compound  symmetry  system  theory  remark  surface energy [J/m²]
orthorhombic SmRu2B2  Fddd  (0 0 1) facet, Ru-terminated, with SmB2 beneath  r2SCAN meta-GGA  -  2.18
cubic Cs2KSbBr6  Fm-3m  (3 3 1) facet  r2SCAN+rVV10  -  0.24
hexagonal Ni3Ga2Ge  P6/mmm  (10-13) facet, NM calculation  r2SCAN meta-GGA  -  1.41
tetragonal GdMn2Si2  I4/mmm  (1 0 0) facet, 7.7 Å thick layer  HSE03  doubtful: it includes the strain energy of another functional's geometry  1.65
monoclinic TaNbO4  P21  (0 1 0) facet  r2SCAN meta-GGA  -  1.35
orthorhombic KLiCu2Br4  I222  (0 0 1) facet, 4.2 Å thick layer  DFT (PBEsol)  -  0.09
NbFeRuAl  P4/nmm  (112) surface, no spin  r2SCAN meta-GGA  -  2.87
tetragonal RaAg2GeS4  I-42m  (1 0 1) facet  r2SCAN+rVV10  -  0.61
orthorhombic Rh3Sn4  Pnma  (2 0 1) facet  r2SCAN meta-GGA  -  1.02
tetragonal Ho2Au2Sn  P42/mnm  (0 0 1) facet, terminated by a half-occupied layer of Sn, with Au beneath  r2SCAN meta-GGA  -  1.33
triclinic Cu2HgSnTe2S2  P1  (1 1 2) facet  r2SCAN+rVV10  may be polar  0.49
tetragonal AgAlS2  P-4m2  (1 0 1) facet  r2SCAN+rVV10  -  0.73